r²SCAN+rVV10 predicts that a-Ge34Se42Te24 (remark: a learned potential made the glass) has a phonon heat capacity C_v(500 K) in the harmonic approximation of 0.277 J g⁻¹ K⁻¹ and a phonon heat capacity C_v(600 K) in the harmonic approximation of 0.278 J g⁻¹ K⁻¹.
r²SCAN+rVV10 predicts that amorphous Bi39Ta33Hf28 oxide (remark: a learned potential made the glass) has a phonon heat capacity C_v(100 K) in the harmonic approximation of 0.124 J g⁻¹ K⁻¹, a phonon heat capacity C_v(150 K) in the harmonic approximation of 0.173 J g⁻¹ K⁻¹, a phonon heat capacity C_v(200 K) in the harmonic approximation of 0.211 J g⁻¹ K⁻¹, a phonon heat capacity C_v(250 K) in the harmonic approximation of 0.239 J g⁻¹ K⁻¹, a phonon heat capacity C_v(300 K) in the harmonic approximation of 0.259 J g⁻¹ K⁻¹ and a phonon heat capacity C_v(400 K) in the harmonic approximation of 0.285 J g⁻¹ K⁻¹.
r²SCAN+rVV10 predicts that amorphous Si54Mg40B6 oxynitride with 35% N (remark: a learned potential made the glass) has a phonon heat capacity C_v(100 K) in the harmonic approximation of 0.251 J g⁻¹ K⁻¹, a phonon heat capacity C_v(150 K) in the harmonic approximation of 0.425 J g⁻¹ K⁻¹, a phonon heat capacity C_v(200 K) in the harmonic approximation of 0.571 J g⁻¹ K⁻¹, a phonon heat capacity C_v(250 K) in the harmonic approximation of 0.692 J g⁻¹ K⁻¹, a phonon heat capacity C_v(300 K) in the harmonic approximation of 0.789 J g⁻¹ K⁻¹ and a phonon heat capacity C_v(400 K) in the harmonic approximation of 0.931 J g⁻¹ K⁻¹.